formula  space group  theory  remark  result
In3Al2As5 (indium aluminum arsenide)  #44  PBEsol  -  volume of the conventional unit cell 517.0 Å³; number of formula units Z 2; volume per atom 25.85 Å³
CaTl2Si2 (calcium thallium silicide)  #99  PET-OMat-S (machine-learned potential)  -  volume of the conventional unit cell (Z = 1) 151.8 Å³
KCrCl3 (potassium chromium chloride)  #62  r²SCAN+U  -  volume of the conventional unit cell 494.2 Å³; number of atoms in the cell 20
Zn4Se3S  #160  r²SCAN+rVV10  -  volume of the conventional unit cell (hexagonal axes) 519.1 Å³; number of formula units Z 3
Hf4ZrC4N  #44  PBEsol  -  volume of the conventional unit cell 243.6 Å³; number of atoms in the cell 20
Rb2TeO3  #147  r2SCAN  -  volume of the conventional unit cell (Z = 2) 275.0 Å³; volume per atom 22.92 Å³
Sc2Ti2O7 (scandium titanium oxide)  #12  r2SCAN  -  volume of the conventional unit cell (Z = 2) 287.8 Å³
Al4P3Sb  #8  PBE  -  volume of the conventional unit cell 370.2 Å³; number of formula units Z 2
KCu2TaSe4 (potassium copper tantalum selenide)  #40  r²SCAN+rVV10  -  volume of the conventional unit cell (32 atoms) 810.2 Å³
YFeInGaN4  P1  r2SCAN  -  volume of the conventional unit cell 1053 Å³; number of atoms in the cell 80
Ti5Ru6Bi2  I4/mmm  r2SCAN  -  volume of the conventional unit cell (26 atoms) 438.1 Å³; volume per atom 16.85 Å³
IrNiCuGa3 intermetallic  #99  SevenNet-0 (machine-learned potential)  doubtful: it relaxed to a cell whose proportions differ from the given one's by over 8%  volume of the conventional unit cell 81.93 Å³; number of atoms in the cell 6
MnRuF5 (manganese ruthenium fluoride)  #2  r²SCAN+U  -  volume of the conventional unit cell (14 atoms) 190.5 Å³
Bi12O16(PO4)  I23  r2SCAN  -  volume of the conventional unit cell (66 atoms) 1068 Å³
Ta3RuN4 (tantalum ruthenium nitride)  #164  PBEsol  -  volume of the conventional unit cell 83.16 Å³; number of formula units Z 1; volume per atom 10.39 Å³
ScZrBi intermetallic  #129  PBEsol+U  -  volume of the conventional unit cell 142.1 Å³; number of atoms in the cell 6